When Ni<sub>3</sub>Mg<sub>2</sub>N [R-3m, no. 166] is calculated with SevenNet-0 (machine-learned potential), the bulk modulus is 152 GPa.
We ran r2SCAN+rVV10 on Cd<sub>4</sub>KSb<sub>3</sub> [R-3m, no. 166] and found that its bulk modulus is 33 GPa.